Computed values

With DFT-r2SCAN, we obtain for Rh2GeSi (P21/m) a calculated Eg of 0.00 eV.